YCuTe2 (R-3m, #166) by r2SCAN meta-GGA → average volume per atom 26.7 Å³ per atom
V2TeCl2 (P63/mmc, #194) by r2SCAN meta-GGA → average volume per atom 23.3 Å³ per atom
HgAl2Te4 (I-42m, #121) by HSE06+D3 → ΔE_f -0.43 eV atom⁻¹
Mn2Ni3As3 (P63/mcm, #193) by r2SCAN meta-GGA → calculated E_gap 0.00 eV
vacancy-ordered double perovskite Rb2HfCl6 (Fm-3m), carriers: electrons by a calculation of masses (PBEsol's bands fitted to HSE06's, with spin-orbit coupling) → min[E_CB2(k) − E_CB1(k)] for k near the CBM (HSE06) 0.00 eV
Ba2PtCu (P63/mmc, #194) by DFT (PBEsol) → magnetic moment per atom 0.00 μB/atom
Co4N (Cmcm, #63) by DFT (PBE) → magnetic moment per atom 1.09 μB/atom
ordered Zr0.5Ti0.5C (P4/nmm, #129), 2 + 2 superlattice by DFT (PBEsol) → ΔE_f -0.85 eV atom⁻¹